DFT results

crystal & symmetry & system & method & isomer shift against a source of ¹⁸⁹Ir (Os) [mm/s] \\
\hline
K₂OsCdH₆ & P3̄m1 & Mössbauer hyperfine parameters of 189Os & r2SCAN meta-GGA & 0.54 \\